{"formula": "trigonal Zr₂CoCuGe₂", "sg": "#156", "xc": "DFT-r2SCAN", "hull distance [meV atom⁻¹]": 14, "cohesive energy [eV/atom]": 5.28, "density of states at the Fermi level [per eV per atom]": 0.11, "Sommerfeld constant without mass enhancement [mJ/(mol K²)]": 1.56, "D_calc [g/cc]": 7.77}
{"formula": "ScTl", "sg": "P4/mmm", "xc": "DFT-r2SCAN", "hull distance [meV atom⁻¹]": 0.0, "cohesive energy [eV/atom]": 3.41, "density of states at the Fermi level [per eV per atom]": 0.59, "Sommerfeld constant without mass enhancement [mJ/(mol K²)]": 2.78, "D_calc [g/cc]": 9.03, "E_form (SOC) [eV/atom]": -0.407}
{"formula": "hexagonal Y₂CoAl₃", "sg": "#194", "xc": "DFT-r2SCAN", "hull distance [meV atom⁻¹]": 12, "cohesive energy [eV/atom]": 4.44, "density of states at the Fermi level [per eV per atom]": 0.50, "Sommerfeld constant without mass enhancement [mJ/(mol K²)]": 7.08, "D_calc [g/cc]": 4.66}
{"formula": "BaCa2Ir", "sg": "Cmcm", "xc": "r²SCAN+rVV10", "hull distance [meV atom⁻¹]": 44, "cohesive energy [eV/atom]": 3.79, "density of states at the Fermi level [per eV per atom]": 0.59, "Sommerfeld constant without mass enhancement [mJ/(mol K²)]": 5.56, "D_calc [g/cc]": 5.20, "E_form (SOC) [eV/atom]": -0.198}
{"formula": "tetragonal Ba₂Pd₄AgSb₃", "sg": "#115", "xc": "DFT-r2SCAN", "hull distance [meV atom⁻¹]": 0.0, "cohesive energy [eV/atom]": 3.88, "density of states at the Fermi level [per eV per atom]": 0.47, "Sommerfeld constant without mass enhancement [mJ/(mol K²)]": 11.0, "D_calc [g/cc]": 8.13, "E_form (SOC) [eV/atom]": -0.781}
{"formula": "NiPt3Ge4", "sg": "Pm", "xc": "DFT-r2SCAN", "hull distance [meV atom⁻¹]": 5, "cohesive energy [eV/atom]": 5.07, "density of states at the Fermi level [per eV per atom]": 0.29, "Sommerfeld constant without mass enhancement [mJ/(mol K²)]": 5.52, "D_calc [g/cc]": 12.37, "E_form (SOC) [eV/atom]": -0.396}
{"formula": "monoclinic YPdAl₃", "sg": "#11", "xc": "DFT-r2SCAN", "hull distance [meV atom⁻¹]": 56, "cohesive energy [eV/atom]": 4.50, "density of states at the Fermi level [per eV per atom]": 0.37, "Sommerfeld constant without mass enhancement [mJ/(mol K²)]": 4.30, "D_calc [g/cc]": 4.91}
{"formula": "monoclinic Ti₄CTe₅", "sg": "#12", "xc": "r²SCAN+rVV10", "hull distance [meV atom⁻¹]": 111, "cohesive energy [eV/atom]": 4.77, "density of states at the Fermi level [per eV per atom]": 0.51, "Sommerfeld constant without mass enhancement [mJ/(mol K²)]": 12.1, "D_calc [g/cc]": 6.25, "E_form (SOC) [eV/atom]": -0.777}
{"formula": "RuCuZnGa", "sg": "F-43m", "xc": "DFT-r2SCAN", "hull distance [meV atom⁻¹]": 88, "cohesive energy [eV/atom]": 3.77, "density of states at the Fermi level [per eV per atom]": 0.38, "Sommerfeld constant without mass enhancement [mJ/(mol K²)]": 3.64, "D_calc [g/cc]": 9.52}
{"formula": "SrTa3Se6", "sg": "P63/mcm", "xc": "r²SCAN+rVV10", "hull distance [meV atom⁻¹]": 0.0, "cohesive energy [eV/atom]": 5.55, "density of states at the Fermi level [per eV per atom]": 0.37, "Sommerfeld constant without mass enhancement [mJ/(mol K²)]": 8.8, "D_calc [g/cc]": 7.49, "E_form (SOC) [eV/atom]": -1.228}
{"formula": "monoclinic Ba₅Au₂", "sg": "#15", "xc": "DFT-r2SCAN", "hull distance [meV atom⁻¹]": 9, "cohesive energy [eV/atom]": 2.91, "density of states at the Fermi level [per eV per atom]": 1.03, "Sommerfeld constant without mass enhancement [mJ/(mol K²)]": 17.01, "D_calc [g/cc]": 5.63, "E_form (SOC) [eV/atom]": -0.483}
{"formula": "LaMgCuAu", "sg": "F-43m", "xc": "DFT-r2SCAN", "hull distance [meV atom⁻¹]": 122, "cohesive energy [eV/atom]": 3.66, "density of states at the Fermi level [per eV per atom]": 0.89, "Sommerfeld constant without mass enhancement [mJ/(mol K²)]": 8.36, "D_calc [g/cc]": 8.07, "E_form (SOC) [eV/atom]": -0.427}
{"formula": "Y2V4Ga3C3", "sg": "C2/c", "xc": "DFT-r2SCAN", "hull distance [meV atom⁻¹]": 53, "cohesive energy [eV/atom]": 5.50, "density of states at the Fermi level [per eV per atom]": 0.59, "Sommerfeld constant without mass enhancement [mJ/(mol K²)]": 16.6, "D_calc [g/cc]": 6.23}
{"formula": "LaIr2B2", "sg": "Fddd", "xc": "DFT-r2SCAN", "hull distance [meV atom⁻¹]": 0.0, "cohesive energy [eV/atom]": 6.96, "density of states at the Fermi level [per eV per atom]": 0.41, "Sommerfeld constant without mass enhancement [mJ/(mol K²)]": 4.80, "D_calc [g/cc]": 11.8, "E_form (SOC) [eV/atom]": -0.837}
{"formula": "rhombohedral Pd₂Cu₂Al₃", "sg": "#166", "xc": "DFT-r2SCAN", "hull distance [meV atom⁻¹]": 60, "cohesive energy [eV/atom]": 4.39, "density of states at the Fermi level [per eV per atom]": 0.24, "Sommerfeld constant without mass enhancement [mJ/(mol K²)]": 4.06, "D_calc [g/cc]": 7.36}
{"formula": "tetragonal CoCuSb", "sg": "#129", "xc": "DFT-r2SCAN", "hull distance [meV atom⁻¹]": 126, "cohesive energy [eV/atom]": 3.66, "density of states at the Fermi level [per eV per atom]": 0.35, "Sommerfeld constant without mass enhancement [mJ/(mol K²)]": 2.46, "D_calc [g/cc]": 8.67, "E_form (SOC) [eV/atom]": 0.066}
{"formula": "monoclinic Ag₄Zn₂Al₃", "sg": "#12", "xc": "DFT-r2SCAN", "hull distance [meV atom⁻¹]": 38, "cohesive energy [eV/atom]": 2.81, "density of states at the Fermi level [per eV per atom]": 0.25, "Sommerfeld constant without mass enhancement [mJ/(mol K²)]": 5.22, "D_calc [g/cc]": 7.30}
{"formula": "tetragonal TiHg₂Cd", "sg": "#123", "xc": "DFT-r2SCAN", "hull distance [meV atom⁻¹]": 60, "cohesive energy [eV/atom]": 1.67, "density of states at the Fermi level [per eV per atom]": 0.53, "Sommerfeld constant without mass enhancement [mJ/(mol K²)]": 5.04, "D_calc [g/cc]": 11.59, "E_form (SOC) [eV/atom]": -0.052}
{"formula": "tau-boride Hf₂Co₂₁B₆", "xc": "DFT-r2SCAN", "hull distance [meV atom⁻¹]": 44, "cohesive energy [eV/atom]": 5.36, "density of states at the Fermi level [per eV per atom]": 0.95, "Sommerfeld constant without mass enhancement [mJ/(mol K²)]": 64.7, "D_calc [g/cc]": 9.45, "E_form (SOC) [eV/atom]": -0.219}
{"formula": "Mg2Pd3In", "sg": "P-3m1", "xc": "DFT-r2SCAN", "hull distance [meV atom⁻¹]": 0.0, "cohesive energy [eV/atom]": 3.73, "density of states at the Fermi level [per eV per atom]": 0.36, "Sommerfeld constant without mass enhancement [mJ/(mol K²)]": 5.10, "D_calc [g/cc]": 8.19}
{"formula": "monoclinic VS₄Br", "sg": "#15", "xc": "r²SCAN+rVV10", "hull distance [meV atom⁻¹]": 90, "cohesive energy [eV/atom]": 3.66, "density of states at the Fermi level [per eV per atom]": 0.05, "Sommerfeld constant without mass enhancement [mJ/(mol K²)]": 0.78, "D_calc [g/cc]": 3.21}
{"formula": "orthorhombic Ti₆PtZn₅", "sg": "#65", "xc": "DFT-r2SCAN", "hull distance [meV atom⁻¹]": 35, "cohesive energy [eV/atom]": 3.81, "density of states at the Fermi level [per eV per atom]": 0.55, "Sommerfeld constant without mass enhancement [mJ/(mol K²)]": 15.6, "D_calc [g/cc]": 7.28, "E_form (SOC) [eV/atom]": -0.386}
{"formula": "Ba2InGeSe5", "sg": "Cmc21", "xc": "r²SCAN+rVV10", "hull distance [meV atom⁻¹]": 99, "cohesive energy [eV/atom]": 4.06, "density of states at the Fermi level [per eV per atom]": 0.24, "Sommerfeld constant without mass enhancement [mJ/(mol K²)]": 5.13, "D_calc [g/cc]": 5.49}
{"formula": "monoclinic Y₅TeSe₄", "sg": "#12", "xc": "r²SCAN+rVV10", "hull distance [meV atom⁻¹]": 33, "cohesive energy [eV/atom]": 5.43, "density of states at the Fermi level [per eV per atom]": 0.48, "Sommerfeld constant without mass enhancement [mJ/(mol K²)]": 11.4, "D_calc [g/cc]": 5.98, "E_form (SOC) [eV/atom]": -1.929}
{"formula": "tetragonal Cs₂Rb₄Au₂O", "sg": "#139", "xc": "DFT-r2SCAN", "hull distance [meV atom⁻¹]": 65, "cohesive energy [eV/atom]": 2.04, "density of states at the Fermi level [per eV per atom]": 0.66, "Sommerfeld constant without mass enhancement [mJ/(mol K²)]": 13.95, "D_calc [g/cc]": 4.54, "E_form (SOC) [eV/atom]": -0.457}
{"formula": "tetragonal Ba₂Pt₃AuIn₄", "sg": "#115", "xc": "DFT-r2SCAN", "hull distance [meV atom⁻¹]": 23, "cohesive energy [eV/atom]": 4.17, "density of states at the Fermi level [per eV per atom]": 0.49, "Sommerfeld constant without mass enhancement [mJ/(mol K²)]": 11.6, "D_calc [g/cc]": 10.05, "E_form (SOC) [eV/atom]": -0.736}
{"formula": "tetragonal La₂MgSn₂", "sg": "#127", "xc": "DFT-r2SCAN", "hull distance [meV atom⁻¹]": 0.0, "cohesive energy [eV/atom]": 4.02, "density of states at the Fermi level [per eV per atom]": 0.43, "Sommerfeld constant without mass enhancement [mJ/(mol K²)]": 5.05, "D_calc [g/cc]": 5.90, "E_form (SOC) [eV/atom]": -0.801}
{"formula": "LaCu2Zn", "sg": "P63/mmc", "xc": "DFT-r2SCAN", "hull distance [meV atom⁻¹]": 17, "cohesive energy [eV/atom]": 3.53, "density of states at the Fermi level [per eV per atom]": 0.64, "Sommerfeld constant without mass enhancement [mJ/(mol K²)]": 6.08, "D_calc [g/cc]": 7.14}
{"formula": "orthorhombic Ba₂AuIn₅", "sg": "#63", "xc": "DFT-r2SCAN", "hull distance [meV atom⁻¹]": 49, "cohesive energy [eV/atom]": 3.02, "density of states at the Fermi level [per eV per atom]": 0.37, "Sommerfeld constant without mass enhancement [mJ/(mol K²)]": 6.96, "D_calc [g/cc]": 7.21, "E_form (SOC) [eV/atom]": -0.587}
{"formula": "tetragonal Cr₃Ru", "sg": "#123", "xc": "DFT-r2SCAN", "hull distance [meV atom⁻¹]": 122, "cohesive energy [eV/atom]": 4.07, "density of states at the Fermi level [per eV per atom]": 0.89, "Sommerfeld constant without mass enhancement [mJ/(mol K²)]": 8.36, "D_calc [g/cc]": 8.23}
{"formula": "triclinic Au₃Se₅", "sg": "#1", "xc": "r²SCAN+rVV10", "hull distance [meV atom⁻¹]": 104, "cohesive energy [eV/atom]": 3.08, "density of states at the Fermi level [per eV per atom]": 0.07, "Sommerfeld constant without mass enhancement [mJ/(mol K²)]": 1.28, "D_calc [g/cc]": 8.12, "E_form (SOC) [eV/atom]": 0.036}
{"formula": "hexagonal Mn₃Ni₃As₂P", "sg": "#189", "xc": "DFT-r2SCAN", "hull distance [meV atom⁻¹]": 15, "cohesive energy [eV/atom]": 4.12, "density of states at the Fermi level [per eV per atom]": 0.37, "Sommerfeld constant without mass enhancement [mJ/(mol K²)]": 7.83, "D_calc [g/cc]": 7.35}